DFT results

formula, space group, theory, remark, magnetic moment [μB/formula unit]
TiNbPS, P3m1, DFT-r2SCAN, -, 0.00
PdCo2Fe, C2/m, DFT-PBEsol, another spin order may be lower, 6.56
ScTlCs2F6, R3, DFT-r2SCAN, -, 0.00
PdNiCl6, R-3, r2SCAN+rVV10, -, 0.00
Cr2MgO7, R-3, r2SCAN+rVV10, -, 0.00
GeSiSe4, P-42m, r2SCAN+rVV10, -, 0.00
KB6, Pm-3m, DFT-r2SCAN, -, 0.00
AlLiSi, Cmmm, DFT-r2SCAN, -, 0.00
Zn5Se4S, R3m, r2SCAN+rVV10, -, 0.00
YbTlF3, Pm-3m, DFT-HSE06, -, 0.09
SnCl2F2, I41/a, DFT-r2SCAN, -, 0.00
Zr2EuBaO6, P4/mmm, PBE+U, -, 7.0